We ran r2SCAN on Sc3Co5B2 (P4/mbm) and found that its energy above hull is 31 meV/atom, its cohesive energy is 5.22 eV/atom, its states at Fermi level is 0.32 per eV per atom, its unenhanced Sommerfeld coefficient is 7.4 mJ/(mol K²) and its density is 6.32 g/cm³.